Calculated properties

Crystal  Symmetry  Method  Result
CdF2  P42/mnm  DFT-PBE  volume of the unit cell 96.17 Å³; number of atoms in the cell 6
MnRu4Ga3  I4/mmm  OFR2  volume of the conventional unit cell (Z = 2) 210.9 Å³; volume per atom 13.18 Å³
In2Ga2PSb3  P3m1  DFT (r2SCAN)  volume of the unit cell 238.3 Å³; number of formula units Z 1
Mg4YPt2  P42/mnm  DFT-PBEsol  unit cell volume 277.1 Å³; number of atoms in the cell 14